Calculated properties

rhombohedral Y6RuO12 (R-3), at a temperature of 600 K
functional: r2SCAN meta-GGA
frequency below which phonons contribute 50% of κL: 60 cm-1
frequency below which phonons contribute 90% of κL: 224 cm-1

amorphous Al2O3, Ti on Al's site
functional: HSE06 hybrid DFT
remark: this method missed its lab check; a learned potential made the glass
SD of vertical charge transition level from E_VBM across defect sites (q: +1 → 0): 0.46 eV
SD of vertical charge transition level from E_VBM across defect sites (q: 0 → +1): 0.26 eV
SD of vertical charge transition level from E_VBM across defect sites (q: -1 → 0): 0.68 eV

rhombohedral CeIn2GaI6 (R3)
functional: r²SCAN+U
theoretical band gap: 1.72 eV

orthorhombic Mg3Sn2O7 (Cmc2_1)
functional: r2SCAN meta-GGA
electron effective mass me* along the a direction: 0.33 mₑ
electron effective mass along [010]: 0.33 mₑ
me* along c: 0.35 mₑ